Calculated properties

With HSE, we obtain for gallium tin selenide (GaSnSe$_3$) (Cmc2$_1$, #36) a calculated bandgap of 0.0 eV.